AlAsSe4 (C2/c) was studied in r2SCAN+rVV10, where its energy above hull equals 110 meV/atom, its cohesive energy equals 3.30 eV/atom and its density equals 3.99 g/cm³.

Within r²SCAN, K2BiNpO6 (Fm-3m) is found to have a volume of 16 Å³ per atom.